{"formula": "SnTe2", "sg": "P-3m1", "xc": "optPBE-vdW", "cell volume per atom [Å³/atom]": 33}
{"formula": "Sc2Sr3O6", "sg": "I4/mmm", "case": "(101) slab, terminated by ScO over O, from the bulk band edges", "xc": "r2SCAN meta-GGA", "conduction band minimum below the vacuum level [eV]": 1.4}
{"formula": "MnBi3Na4S8", "sg": "R-3m", "xc": "r2SCAN meta-GGA", "cell volume per atom [Å³/atom]": 23}
{"formula": "Zn2Sc3", "sg": "P4/mmm", "xc": "r2SCAN meta-GGA", "average interband contribution to Im(ε) in the 800–2500 nm range": 21}
{"formula": "MnCoGa", "sg": "I4mm", "case": "(110) surface", "xc": "r2SCAN meta-GGA", "E_vac − EF [eV]": 4.6}
{"formula": "PaSr2Rb3Te6", "sg": "C2/m", "xc": "r2SCAN+rVV10", "distance to the convex hull [meV atom⁻¹]": 0.0, "cohesive energy [eV per atom]": 3.88, "crystallographic density Dx [g/cc]": 4.95, "ΔEf with SOC [eV per atom]": -1.526}
{"formula": "AcN", "sg": "R3m", "xc": "optB86b-vdW", "cell volume per atom [Å³/atom]": 21}
{"formula": "VMgNaCl6", "sg": "P-31c", "xc": "r2SCAN+U", "valence band edge splitting ΔEv between spin channels [eV]": 0.93, "conduction band edge splitting ΔEc between spin channels [eV]": 1.24}
{"formula": "La5PtIn2", "sg": "Pbam", "xc": "r2SCAN meta-GGA", "bulk modulus B0 [GPa]": 44}
{"formula": "PdBa2H4", "sg": "Pnma", "xc": "r2SCAN meta-GGA", "highest lattice vibrational frequency [1/cm]": 1343, "mean phonon frequency [1/cm]": 467, "equivalent Debye temperature for the first phonon frequency moment [K]": 895, "largest phonon DOS gap [1/cm]": 583, "zero-point energy [meV atom⁻¹]": 86.8, "gravimetric heat capacity at constant volume (298 K) [kJ/(kg K)]": 0.307}
{"formula": "Ca4OCl6", "sg": "P63mc", "xc": "r2SCAN meta-GGA", "valence-band separation Ev1 − Ev2 [eV]": 0.00}
{"formula": "rock-salt ZrN", "sg": "Fm-3m", "case": "O substituting for N, 1 in 27", "xc": "r2SCAN meta-GGA", "near-Fermi-level density of states (DOS, window half-width ≈ 0.4 eV) [states/eV per atom]": 0.322}